Task: estimate the r2SCAN result for tetragonal Ac1 N1 Rh1 in #123.
Answer: volume of the conventional unit cell (Z = 1) 58.65 Å³

Q: What does r2SCAN give for monoclinic Cd3 Pb1 S2 Se2 in #8?
A: The volume of the conventional unit cell (Z = 2) is 448.5 Å³.

Task: estimate the OFR2 result for NaLiTiF6 in P312.
Answer: volume of the conventional unit cell 101.5 Å³, number of atoms in the cell 9 and volume per atom 11.28 Å³

Q: What does optB88-vdW give for CdI2-type hafnium disulfide?
A: The volume of the conventional unit cell (Z = 1) is 66.88 Å³.

Task: estimate the LDA result for rhombohedral Co1 Si1 Ta1 in #166.
Answer: volume of the conventional unit cell (hexagonal axes) 262.6 Å³, number of atoms in the cell 18 and volume per atom 14.59 Å³

Task: estimate the PBEsol result for trigonal Ir1 O6 Rb1 Sb1 in #149 (remark: doubtful).
Answer: volume of the conventional unit cell (9 atoms) 152.0 Å³

Q: What does r2SCAN give for hexagonal Au1 Ge1 in #194?
A: The volume of the conventional unit cell is 78.53 Å³, the number of formula units Z is 2 and the volume per atom is 19.63 Å³.

Q: What does SevenNet-l3i5 (machine-learned potential) give for AlBiO4 in P3221?
A: The volume of the conventional unit cell is 294.4 Å³ and the number of atoms in the cell is 18.

Task: estimate the r2SCAN+rVV10 result for MgO in Fm-3m.
Answer: volume of the conventional unit cell 73.39 Å³ and number of atoms in the cell 8

Q: What does PET-OMat-S (machine-learned potential) give for 27R-SiC in R3m?
A: The volume of the conventional unit cell (hexagonal axes) is 566.3 Å³ and the number of atoms in the cell is 54.

Q: What does MACE-MPA-0 (machine-learned potential) give for tetragonal Co1 Ni1 Si4 in #123?
A: The volume of the conventional unit cell (6 atoms) is 78.82 Å³.

Task: estimate the r2SCAN result for orthorhombic Al5 Hf2 Mg1 in #55.
Answer: volume of the conventional unit cell (16 atoms) 276.5 Å³